[DFT-r2SCAN] La3Lu3Se7S2 (No. 11): conventional cell volume = 793.2 Å³, number of atoms in the cell = 30, volume per atom = 26.44 Å³
[DFT-PBEsol] PtPdHgIn (No. 47): conventional cell volume (Z = 1) = 68.72 Å³, volume per atom = 17.18 Å³
[SevenNet-0 (machine-learned potential)] La5NO2Se2S2 (No. 12): conventional cell volume = 1107 Å³, number of formula units Z = 4
[DFT-r2SCAN] Mn5GaB2 (No. 140): conventional cell volume = 346.9 Å³, number of formula units Z = 4
[PET-OMAD-S (machine-learned potential)] Ti6CN5 (C2/m): conventional cell volume (Z = 2) = 225.0 Å³
[DFT-PBEsol] lanthanum ferrite (No. 221): conventional cell volume (5 atoms) = 55.06 Å³
[DFT-PBE] ruthenium monosilicide (No. 129): conventional cell volume (Z = 2) = 53.64 Å³
[PET-OMAD-S (machine-learned potential)] L12 LaPd3 (No. 221): conventional cell volume = 70.39 Å³, number of atoms in the cell = 4, volume per atom = 17.60 Å³
[DFT-PBEsol] NaH2As3O9 (No. 2): conventional cell volume (Z = 2) = 351.6 Å³, volume per atom = 11.72 Å³
[DFT-PBEsol] YSc2GaN4 (No. 139): conventional cell volume = 186.8 Å³, number of atoms in the cell = 16, volume per atom = 11.67 Å³
[DFT-PBEsol] orthorhombic SrCuO2 (remark: doubtful): conventional cell volume (16 atoms) = 209.9 Å³
[DFT-PBEsol] ordered Ba0.5Sr1.5ZrSnO6 (No. 107): conventional cell volume = 555.4 Å³, number of atoms in the cell = 40
[DFT-PBE] rhombohedral yttrium oxyfluoride (No. 166): conventional cell volume (hexagonal axes, Z = 6) = 238.4 Å³
[DFT-r2SCAN] KCdAs3O6 (R3): conventional cell volume (hexagonal axes, Z = 3) = 605.6 Å³
[MACE-MPA-0 (machine-learned potential)] La2RuAlO6 (P4/mmm): conventional cell volume = 118.9 Å³, number of atoms in the cell = 10
[DFT-r2SCAN] TmYBC2 (No. 107): conventional cell volume = 140.6 Å³, number of formula units Z = 2
[PW91] ordered Si0.5Sn0.5 (No. 8): conventional cell volume = 670.4 Å³, number of atoms in the cell = 24
[PET-MAD-S 1.6 (machine-learned potential)] RbBiS2 (No. 166): conventional cell volume (hexagonal axes, Z = 3) = 348.3 Å³
[DFT-r2SCAN] CaCoNp2N4 (Cmcm): conventional cell volume (Z = 4) = 450.9 Å³
[DFT-PBEsol] layered hexagonal aluminum nitride: conventional cell volume (4 atoms) = 39.38 Å³, volume per atom = 9.844 Å³
[DFT-PBE] DyPt3B2 (No. 191): conventional cell volume (Z = 1) = 85.38 Å³
[rev-vdW-DF2] AlSCl (No. 160): conventional cell volume (hexagonal axes, 9 atoms) = 207.8 Å³
[DFT-r2SCAN] Au4Tl3 (R-3m): conventional cell volume (hexagonal axes, 21 atoms) = 480.7 Å³, volume per atom = 22.89 Å³
[DFT-PBEsol] Ca4MgTe5 (No. 71): conventional cell volume = 603.8 Å³, number of formula units Z = 2